First-principles data

Compound & Space group & Case & Functional & Remark & Result \\
\hline
Hg2AsP2Cl & #15 & - & r2SCAN & - & V/N 23 Å^3/atom \\
Rb2UBr6 (rubidium uranium bromide) & #225 & (001) biaxial strain, ε = +4.5% & r2SCAN & - & V/N 38 Å^3/atom \\
Sr2Ir4ZnGa3 intermetallic & #115 & - & r2SCAN & - & bare intraband plasma frequency ħω_p 3.34 eV; smallest principal value of unscreened ħω_p 2.29 eV; lowest bulk plasmon energy 13.57 eV; plasmonic figure of merit −ε′/ε″ at 633 nm 0.05; solar energy absorption of an opaque layer 42 %; visible light transmittance of a 10 nm film 22 % \\
BaLaS2 (barium lanthanum sulfide) & #166 & - & r2SCAN+rVV10 & - & 11 component of the elastic stiffness tensor in Voigt notation 110 GPa; 12 component of the elastic stiffness tensor in Voigt notation 33.8 GPa; 13 component of the elastic stiffness tensor in Voigt notation 50.3 GPa; 33 component of the elastic stiffness tensor in Voigt notation 98.4 GPa; 44 component of the elastic stiffness tensor in Voigt notation 52.6 GPa; 14 component of the elastic stiffness tensor in Voigt notation 21.4 GPa \\
o-Zr3N4 & - & oxygen atom occupying a nitrogen lattice site, Wyckoff 4c, x = 0.01, y = 0.25, z = 0.77 & r2SCAN with HSE06 band edges & further charges may be stable & donor level (1+/0) below E_c 0.01 eV \\
TaNb2Au2 intermetallic & #139 & - & r2SCAN & - & average interband contribution to Im(ε) in the 800–2500 nm range 35 \\
Sc2Pd2Zn intermetallic & #71 & - & r2SCAN & - & bulk modulus 114 GPa \\
KCuS & P-6m2 & - & r2SCAN0 & - & calculated energy band gap 2.5 eV \\
Cu5As (copper arsenide) & #65 & - & rMS-RPBEl & - & calculated energy band gap 0.0 eV \\
Ra2UZrO6 (radium uranium zirconium oxide) & #225 & - & r2SCAN+U & - & principal component of the electric field gradient at the oxygen site -1.44 ×10²¹ V/m²; (V_xx − V_yy)/V_zz at the O site 0.20; abs(C_Q) for O 0.890 MHz; highest ν_NQR(O) 0.265 MHz \\
melt-quenched amorphous 61.9SiO2·27.6MgO·5.5Al2O3·5La2O3 & - & - & a learned potential & - & volumetric mass density 2.919 g/cm³; atomic number density 73.514 atoms/nm³; ⟨CN_cation⟩ 4.479 \\
CuPbF6 (copper lead fluoride) & #148 & - & PBEsol & - & bulk modulus 16 GPa \\
CdZn2S2Te & Imm2 & - & PET-MAD-S 1.6 (machine-learned potential) & - & Voigt–Reuss–Hill shear modulus 23.99 GPa; Hill-averaged Young's modulus 63.34 GPa; isotropic Poisson ratio (VRH) 0.320; longitudinal sound velocity v_l (polycrystalline) 4.272 km/s; shear sound speed (polycrystalline) 2.196 km/s; Debye temperature from elastic constants 253.1 K \\
GaS/MgAl2Se4 bilayer & - & - & r2SCAN+rVV10 & - & E_b 11.9 meV Å⁻²; separation between the two sheets 3.57 Å; interface dipole barrier 0.0554 eV \\
KAgO & I4/mmm & - & HSE06 & - & calculated minimum vertical gap between the valence and conduction bands 2.94 eV; calculated band gap in the presence of spin-orbit coupling 2.94 eV \\
Mn2ZnO6 (manganese zinc oxide) & #162 & (10-11) surface plane, thickness t = 11.9 Å & PBEsol & - & surface energy σ 0.5 J m⁻² \\